Calculated properties

| formula | space group | theory | result |
|---|---|---|---|
| Ca$_{2}$HfO$_{4}$ | #55 | r2SCAN with HSE06 band edges | p-type doping limit above the VBM 1.48 eV; n-type doping limit (E$_{CBM}$ − E$_{F}$) 0.23 eV |
| Zn$_{3}$P$_{2}$S$_{8}$ | #118 | r2SCAN with HSE06 band edges | p-type doping limit above the VBM 0.61 eV; n-type doping limit (E$_{CBM}$ − E$_{F}$) 1.64 eV |
| AsS$_{2}$ | #4 | r2SCAN+rVV10 with HSE06 band edges | p-type doping limit above the VBM -0.10 eV |
| CuAu-I InAlAs$_{2}$ | - | r2SCAN+rVV10 with HSE06 band edges | p-type doping limit above the VBM -0.42 eV; n-type doping limit (E$_{CBM}$ − E$_{F}$) -0.43 eV |